Calculated properties

r²SCAN+rVV10 predicts that AlTe₂ [C2/m] has a calculated band gap Eg of 0.50 eV.

DFT-r2SCAN gives Sr₂VO₃(PO₄) [Cm] a largest component of the Pockels tensor of 6.72 pm/V, a maximum n³r of 35.3 pm/V and a highest n³r normalized by the relative permittivity in the field direction of 4.27 pm/V.

r²SCAN+rVV10 predicts that Sr(0001)/MgO(100) has a minimum interfacial distance of 3.06 Å.

HSEsol gives Ca₄Zn [I4/m] an electronic density of states near the Fermi level (within about 0.2 eV) of 0.899 states/eV per atom.

r²SCAN with HSE06 band edges gives O vacancy in SrGeO3 [P-1] (site 2i at 0.04 0.41 0.4, in the growth that favours it most) (remark: further charges may be stable) a formation energy at the VBM for charge state +2 of -4.24 eV, a formation energy at the VBM for charge state +1 of -1.65 eV and a formation energy at the VBM for charge state 0 of 0.39 eV.

DFT-HSE06 predicts that Ba₂CdZnSb₂F₂ [P4̄m2] has a calculated direct band gap of 0.48 eV, a calculated SOC-corrected band gap of 0.24 eV and a calculated lowest direct bandgap including spin-orbit interaction of 0.24 eV.

DFT-r2SCAN gives a (101̄1)-oriented V₂Mo₃ surface [R3̄m] (3.6 Å thick film) an electron work function of 3.77 eV.

DFT-r2SCAN gives Hf₃FeAl₁₂ [P4/mmm] a DOS(EF) of 0.32 per eV per atom.

DFT-r2SCAN predicts that ScCo6Ge6 [P-62m] has a total magnetic moment per atom of 0.00 μB per atom.

DFT-HSE06 gives strontium tungsten oxide (SrWO₄) [C2/c] (remark: doubtful: the cell isn't fully relaxed) a calculated largest energy gap near the Fermi level of 6.170 eV and a calculated occupied-unoccupied gap of 6.170 eV.

DFT-r2SCAN gives beryllia (BeO) [P6₃/m] (temperature: 600 K) a median free path of the heat carriers of 42 nm, a median vg (heat carriers) of 6.1 km s⁻¹ and a median lifetime of heat-carrying phonons of 5.6 ps.

r²SCAN+rVV10 gives LiCu5Br12 [C2/m] an energy above hull (E_hull) of 21 meV/atom, a cohesion energy of 2.75 eV atom⁻¹ and a theoretical density of 4.73 g/cm3.

r²SCAN+rVV10 predicts that K₂CdHBr₅ [Cmc2₁] has an energy above hull (E_hull) of 35 meV/atom, a cohesion energy of 2.71 eV atom⁻¹ and a theoretical density of 3.89 g/cm3.

DFT-r2SCAN gives a largely disordered YZr/Al₂O₃ gate stack, interfacial oxygen 2 nm⁻² (remark: a learned potential made the glass) a metal work function after separation from the dielectric of 3.003 eV and an unrelaxed W_sep of 4.282 J/m².

the Boltzmann equation for a metal (on r²SCAN's electron-phonon coupling, with PBEsol's spin-orbit correction) gives Ca₄MgPb₃ [I4/mcm] a r2SCAN electron mean free path at 300 K, including any spin-orbit correction of 4.3 nm, an intrinsic (phonon-limited) resistivity ρe-ph at T = 300 K (r²SCAN plus SOC correction, if any) of 125.64 micro-ohm cm, an electrical resistivity of a square nanowire 8 nm wide at 300 K (r2SCAN, with any SOC correction) of 80.6 micro-ohm cm, an electron transport relaxation time τtr at 300 K (Drude model, r2SCAN, incl. any SOC correction) of 10.7 fs, a r2SCAN electrical resistivity anisotropy ratio (max/min, including any SOC correction) of 2.79 and a phonon-limited resistivity at 300 K along the most conductive direction (r2SCAN, with any spin-orbit correction) of 71.86 micro-ohm cm.

DFT-r2SCAN gives La4ScAg5 [P4/mmm] a free-carrier plasma energy without interband screening of 4.38 eV, an unscreened plasma energy (minimum over polarisation directions) of 3.39 eV, a lowest plasmon energy of 10.76 eV, a plasmonic figure of merit −ε′/ε″ at 633 nm of 0.37, an opaque-surface solar absorptance α_sol of 40 % and a luminous transmittance of a 10 nm thick film of 36 %.

r²SCAN with HSE06 band edges gives substitutional Si on the P site (SiP) in cadmium tetraphosphide (CdP₄) [P2₁/c] (4e site at (0.4, 0.6, 0.1), most favorable growth conditions for the defect) a formation energy at the VBM for charge state 0 of 0.94 eV and a formation energy at the VBM for charge state -1 of 0.95 eV.

As measured, unstrained AlAs (phase not stated) has a smallest direct gap of 3.1 eV (2 K). DFT-HSE06 predicts that aluminium arsenide (AlAs) [Pa3̄] (cell parameters taken from GaAs) has a calculated direct band gap of 1.027 eV.

DFT-r2SCAN predicts that HfCoRhSn [F4̄3m] has a total magnetic moment per atom of 0.50 μB per atom.

r²SCAN+rVV10 gives Sn(HF2)F3 [C2/c] a hole eff. mass (b direction) of 5.5 m0, a hole effective mass at 10° from the normal to the bc plane of 11 m0 and a hole band mass in a direction inclined at 10° to [001] of 48 m0.

r²SCAN+rVV10 gives Be2HgZnTe4 [Pmm2] a conduction-band effective mass of 0.27 m0.

r²SCAN+U+rVV10 predicts that Ni(UO₂)₂(AsO₄)₂·12H₂O [P1̄] has a total magnetic moment per atom of 0.04 μB per atom.

r²SCAN+U predicts that the (100) surface of Y4Ni3ZrO14 [Pmna] (no spin) has a VBM depth below vacuum of 4.09 eV.

DFT-HSE06 gives a (011)-oriented BaDy₂NiO₅ surface [Immm] (terminated by half a plane of Ba, with O beneath, from the bulk band edges) (remark: 4f levels left out) a VBM depth below vacuum of 3.56 eV.